Calculated properties

r²SCAN run on Na3Ca3ReO8 (R-3m) finished: electron density-of-states effective mass = 9.6 m_e, electron effective density of states (Nc) at 300 K = 7.5e+20 cm^-3, splitting between the lowest and second-lowest conduction bands = 0.00 eV, hole effective mass mh* = 2.5 m_e, DOS effective mass m*_DOS (holes) = 4.7 m_e, valence band effective density of states Nv at 300 K = 2.6e+20 cm^-3
r²SCAN run on RbCr5S8 (C2/m), at 600 K finished: force from third-order IFCs as % of that from second-order IFCs at classical thermal displacements = 23, four-phonon share of heat-carrying phonon scattering in per cent = 17, coherence contribution to lattice thermal conductivity in percent = 9
DFT-LDA run on CaMnSi2O6 (R-3) finished: largest local spin magnetic moment μ_spin = 4.560 μB
HSE run on LiBe4P3 (R-3m) finished: calculated energy band gap = 1.45 eV
r²SCAN run on Sc3CoAs2 (Pnma) finished: shear modulus μ = 61 GPa, Young modulus = 153 GPa
r²SCAN run on thortveitite-type Sc2Si2O7 finished: ω_max = 1226 1/cm, highest longitudinal-optic mode frequency at the Brillouin zone centre = 1226 1/cm, average phonon frequency ⟨ω⟩ = 478 1/cm, Debye temperature from the mean phonon frequency = 916 K, largest gap in the vibrational density of states (VDOS) = 128 1/cm, zero-point vibrational energy (ZPVE) = 88.8 meV per atom
r²SCAN run on Ca3NiCu2Al6 (R-3m) finished: Cu NQCC (absolute value) = 3.19 MHz, highest nuclear quadrupole resonance frequency of copper = 1.60 MHz, electric field gradient (EFG) Vzz at aluminum nuclei = -1.07 ×10²¹ V/m², Al-site field-gradient asymmetry parameter = 0.16, Al NQCC (absolute value) = 3.79 MHz, highest nuclear quadrupole resonance frequency of aluminum = 1.13 MHz
r²SCAN run on Sc3Fe (Immm) finished: cell volume per atom = 20.5 Å3/atom
r²SCAN run on YScGe2 (Amm2) finished: formation energy = -0.91 eV per atom
r²SCAN run on ZnGaON (Pmc21) finished: mass per unit volume = 5.86 g/cm3, decomposition energy (negative if stable) = 76 meV per atom, cohesive energy per atom = 4.06 eV per atom
r²SCAN run on Nb3P (Pm-3n) finished: ρph(300 K) along the best-conducting direction (r2SCAN, SOC-corrected where applicable) = 61.13 μΩ-cm
r²SCAN run on CaWO4 (I41/amd) finished: electric field gradient (EFG) Vzz at oxygen nuclei = 1.54 ×10²¹ V/m², O-site field-gradient asymmetry parameter = 0.66, O NQCC (absolute value) = 0.953 MHz, highest nuclear quadrupole resonance frequency of oxygen = 0.267 MHz
r²SCAN run on CaMn4C4 (I4/m), (130) surface finished: surface formation energy = 1.57 J/m2
r²SCAN run on Cu3MnTe2S2 (Cmm2) finished: electric field gradient (EFG) Vzz at manganese nuclei = 0.50 ×10²¹ V/m², Mn-site field-gradient asymmetry parameter = 0.27, Mn NQCC (absolute value) = 4.00 MHz, highest nuclear quadrupole resonance frequency of manganese = 1.18 MHz, electric field gradient (EFG) Vzz at tellurium nuclei = 5.45 ×10²¹ V/m², Te-site field-gradient asymmetry parameter = 0.53
r2SCAN + SOC run on LiScBr4 (P2/m) finished: r2SCAN band gap with spin-orbit coupling = 2.60 eV
r2SCAN+rVV10 run on LaNpBr6 (P-6) finished: energy above the convex hull = 27 meV per atom, cohesive energy per atom = 4.35 eV per atom, mass per unit volume = 5.86 g/cm3, SOC-corrected formation energy = -2.062 eV per atom